First-principles data

r2SCAN+rVV10 with HSE06 band edges predicts that InOF(011) on top of SnO$_2$(110) has a valence band offset of InOF with respect to SnO$_2$ of 0.334 eV and a conduction band offset of InOF with respect to SnO$_2$ of 0.625 eV. r²SCAN predicts that SrCo2GeAs [I4mm] has an EFG tensor eigenvalue V$_{zz}$ for Sr of -3.00 ×10²¹ V/m², a (V$_{xx}$ − V$_{yy}$)/V$_{zz}$ at the Sr site of 0.20, an absolute value of the nuclear quadrupole coupling constant of strontium of 22.1 MHz, a highest-frequency Sr NQR line of 3.68 MHz, an EFG tensor eigenvalue V$_{zz}$ for Co of -2.87 ×10²¹ V/m² and a (V$_{xx}$ − V$_{yy}$)/V$_{zz}$ at the Co site of 0.43. r²SCAN gives AlPd$_2$Ba$_2$ [No. 15] a g(E$_F$) of 0.28 per eV per atom. SevenNet-l3i5 (machine-learned potential) predicts that SnCuHf$_2$ [No. 123] has a single-crystal elastic constant C44 of 62.39 GPa, a Hill-averaged Poisson ratio of 0.352, a longitudinal wave velocity of the polycrystalline aggregate of 3.723 km/s, a v$_t$ (polycrystal) of 1.779 km/s and an elastic Debye temperature θ$_D$ of 221.8 K.